Simulation summary

formula  space group  method  remark  result
Y₄Zr₃O₁₂  P1, triclinic  r²SCAN  signs depend on the cell's orientation  SHG coefficient d31 0.34 pm/V; SHG coefficient d14 0.12 pm/V; SHG coefficient d32 -0.07 pm/V; SHG coefficient d12 -0.02 pm/V
SrCa₂WO₆  R3, rhombohedral  r²SCAN  signs depend on the cell's orientation  SHG coefficient d22 -2.02 pm/V; SHG coefficient d33 1.63 pm/V; SHG coefficient d11 -1.04 pm/V; SHG coefficient d31 0.57 pm/V
AgZn₂AlTe₄  I4̄2m, tetragonal  r²SCAN  signs depend on the cell's orientation  SHG coefficient d14 -53.6 pm/V